{"compound": "silicon boron phosphorus oxide glass (Si0.52B0.36P0.12O1.88)", "method": "r²SCAN", "remark": "a learned potential made the glass", "static relative permittivity": 3.996}
{"compound": "In-Sn-Hf-O glass (cation ratio In:Sn:Hf = 76:17:7)", "method": "r²SCAN", "remark": "a learned potential made the glass", "static relative permittivity": 16.353}